Formula & Symmetry & Method & Result \\
\hline
RuTl2RbF8 & P2/m, monoclinic & r2SCAN & electron DOS effective mass 21 m0; conduction band effective density of states Nc at 300 K 2.4e+21 per cm³; separation between the lowest conduction band and the next one of the same spin 0.03 eV; hole effective mass mh* 2.3 m0; density of states effective mass of holes 2.7 m0; 300 K effective density of valence-band states NV 1.1e+20 per cm³ \\
CdPb3Te4 & Pm-3m, cubic & HSE06 with spin-orbit coupling & Eg (HSE06+SOC) 0.00 eV \\